Calculations on Ir3GaGe2 (space group P6/mmm) with PBEsol yield a cell volume V (Z = 1) of 100.8 Å³.

Calculations on W2AlSb3 (space group P-4m2) with rSCAN yield a volume of the unit cell (6 atoms) of 117.5 Å³.

Calculations on Gd3Cu2ZnSb4 (space group I-42d) with r2SCAN yield a cell volume V of 909.6 Å³ and a number of formula units Z of 4.

Calculations on Ga2AsSb (space group P21) with PET-OMAD-S (machine-learned potential) yield a conventional cell volume of 164.7 Å³ and a number of formula units Z of 2.